Simulation summary

crystal; space group; system; theory; remark; result
PaI4F; I4/m; -; r²SCAN+rVV10 shifted to the HSE06 gap; -; "long-wavelength index of refraction 2.14; ion-clamped dielectric constant 4.58; n at 589 nm 2.33; Δn (long-wavelength limit) 0.480; 589 nm birefringence 0.663; photon energy at which the direct absorption coefficient reaches 1 μm⁻¹ 2.55 eV"
AgZnF3; Pm-3m; on the lattice of KZnF3; DD-RSH-CAM; -; computed minimum direct band gap 7.645 eV
trigonal Ba1 Ca1 In2 Mg2; P-3m1, No. 164; -; vdW-DF-cx; -; enthalpy of formation -0.38 eV/atom
rhombohedral Al3 Ba1 H3 Sn3 Sr2; R3, No. 146; -; MACE-MPA-0 (machine-learned potential); without LO-TO splitting; maximum zone-center phonon frequency (no LO-TO splitting) 1266 cm^-1
tetragonal Ag1 In1 Mg2 Se4; I-42m, No. 121; vacancy on the silver sublattice, growth conditions giving the lowest defect formation energy; r²SCAN+rVV10 with HSE06 band edges; further charges may be stable; E_form (EF at midgap) 0.60 eV
tetragonal Co1 Rh1 Zr6; I4/mmm, No. 139; -; r²SCAN with spin–orbit coupling; -; "local orbital moment on Co for spin quantisation along the c axis 0.052 Bohr magnetons; local orbital moment on Rh for spin quantisation along the c axis 0.012 Bohr magnetons; orbital moment of Co for a-axis magnetisation 0.057 Bohr magnetons"
monoclinic B4 Ba2 S13 Sr5; C2/c, No. 15; -; r2SCAN; -; conduction-band effective mass 4.00 m_e
monoclinic Br2 I2 Mn1 Tl2; C2/m, No. 12; -; r²SCAN+U+rVV10; -; mean atomic volume 34.8 Å³/atom
Mg3LaY2Ir3; Amm2; (010) surface, 6.3 Å film; HSE12; -; computed energy band gap 0.00 eV
LiSrN; P42/mmc; -; r²SCAN with spin–orbit coupling; -; "SOC-induced valence-band spin splitting 0.00 meV; linear-in-k valence-band spin-splitting parameter 0.00 eV Å; conduction band spin-splitting energy 0.00 meV; conduction-band spin-splitting constant α 0.00 eV Å"
cubic Ag2O; Pn-3m; -; r2SCAN; -; energy offset between the first and second valence bands 0.00 eV
monoclinic Cl6 Cu1 K1 Mo1; C2/c, No. 15; -; r²SCAN+U+rVV10; -; "avg. spin mag. moment per Cu (own + induced) 1 Bohr magnetons; avg. spin mag. moment per Mo (own + induced) 3 Bohr magnetons"
monoclinic Ba2 O5 S1; C2/m, No. 12; -; r2SCAN; -; "centroid of the Ba-projected phonon DOS 101 cm^-1; centroid of the S-projected phonon DOS 666 cm^-1; centroid of the O-projected phonon DOS 443 cm^-1"
1T-RhTe2; -; -; r²SCAN+rVV10; -; "√⟨u²⟩ per Cartesian component for Rh at 298 K 0.093 Å; √⟨u²⟩ per Cartesian component for Te at 298 K 0.097 Å"
cubic Fe2 W1 Zn1; Fm-3m, No. 225; -; r2SCAN; -; "N(EF) including spin-orbit coupling 0.29 per eV per atom; cohesive energy per atom with spin-orbit coupling (SOC) 4.44 eV/atom"
rhombohedral Co1 Ge2 Si2 Zr1; R3m, No. 160; -; HSE06; -; enthalpy of formation -0.31 eV/atom
triclinic C11H16Cl3N5Pd; P-1, No. 2; chlorine-site sulfur, Wyckoff position 2i (0.05, 0.89, 0.79); r²SCAN+rVV10 with HSE06 band edges; -; "E_ZPL (hole capture, initial charge -1) 2.22 eV; structural relaxation energy after a defect of charge -1 captures a hole 0.30 eV; mean phonon energy Eph for capture of a hole by the -1 charge state 92 meV; classical barrier for nonradiative hole capture in charge state -1 3.05 eV; emission maximum assuming radiative hole capture by a center of charge -1 1.92 eV; PL FWHM (300 K, hole capture, initial charge -1) 0.40 eV"
A-site-ordered perovskite BaLaCo2O6; P4/mmm, No. 123; -; r²SCAN+U; -; "average Ba Bader charge 1.58 e; average La Bader charge 2.19 e; average Co Bader charge 1.73 e; average O Bader charge -1.21 e"
cubic Al1 As8 Ga7; F-43m, No. 216; hole carriers; HSE06 with spin–orbit coupling; -; "peak τ-scaled power factor σS²/τ at 300 K under the constraint abs(S) ≥ 100 μV K⁻¹ 6.1 ×10¹⁰ W/(m K² s); peak τ-scaled power factor σS²/τ at 600 K under the constraint abs(S) ≥ 100 μV K⁻¹ 28 ×10¹⁰ W/(m K² s)"
Ba3Cd2Sb4; C2/m; -; r²SCAN with spin–orbit coupling; The undoped crystal's own electrons and holes change the coefficient by 10 μV/K or more up to 10²⁰ per cm³ at 300 K, up to 10²⁰ at 600 K and up to 10²¹ at 900 K, and the second set's often at heavier doping and lower temperature too. Those values, of which some even have their sign reversed, hang on the overlap, and on giving electrons and holes the same relaxation time. r2SCAN can close a real gap. HSE06 gives these bands no gap; "undoped Seebeck coefficient along the third-best conducting direction at 300 K 59 μV K⁻¹; undoped Seebeck coefficient along the third-best conducting direction at 600 K 98 μV K⁻¹; undoped Seebeck coefficient along the third-best conducting direction at 900 K 133 μV K⁻¹"
monoclinic As2 Cs3 S4; C2/c, No. 15; -; r²SCAN+rVV10; -; occupied S 3p band centre relative to EF -2.12 eV
orthorhombic O4 Rh1 V1; Pnc2, No. 30; -; r2SCAN; -; "formation energy relative to the convex hull 12 meV per atom; E_coh 5.42 eV/atom; theoretical density 6.01 g/cm^3"
Pd2PtSn; P4/mmm; -; HSE06; -; computed energy band gap 0.00 eV
orthorhombic Ag4 Au4 Ca3; Immm, No. 71; -; r2SCAN; -; "average Ca Bader charge 1.47 e; average Ag Bader charge -0.18 e; average Au Bader charge -0.92 e"